Calculated properties

Q: What does PBE give for Ru2CeSi2 (I4/mmm)?
A: The magnetic moment per formula unit is 0.00 μB.

Task: estimate the optB88-vdW result for BiMnO3 (bismuth manganite) (C2/c).
Answer: magnetic moment 4.0 μB/formula unit

Task: estimate the r2SCAN+rVV10 result for Pd29Se4 (P-42m) (remark: the magnetic order is undecided).
Answer: magnetic moment 7.19 μB/formula unit

Q: What does r2SCAN give for AuCaN (F-43m)?
A: The net moment per formula unit is 0.00 μB.

Q: What does PBE give for Cu4AgCo (Cm) (remark: another spin order may be lower)?
A: The total spin moment per formula unit is 1.47 μB.

Q: What does r2SCAN give for Ti2Mo2C3 (C2/m)?
A: The net magnetic moment is 0.00 μB/formula unit.

Q: What does optB86b-vdW give for (H3O)NO3 (nitric acid monohydrate) (R3)?
A: The total spin moment is 0.00 μB per formula unit.

Q: What does r2SCAN+rVV10 give for Ag8Se (Cmmm)?
A: The net magnetic moment is 0.00 μB per formula unit.

Q: What does PBE give for SnPd3Mn2 (P-3m1) (remark: another spin order may be lower)?
A: The net magnetisation per formula unit is 8.56 μ_B.

Q: What does r2SCAN give for Ni6Co2FeMn (P21/m) (remark: another spin order may be lower)?
A: The magnetic moment is 14.56 μB/formula unit.

Task: estimate the PBEsol result for NiCoC2 (P4/mmm) (remark: another spin order may be lower).
Answer: total magnetic moment 0.89 μB/formula unit

Q: What does PBEsol+SOC give for Mn3HfP2 (I4mm) (remark: another spin order may be lower)?
A: The M_tot is 6.76 μB per formula unit.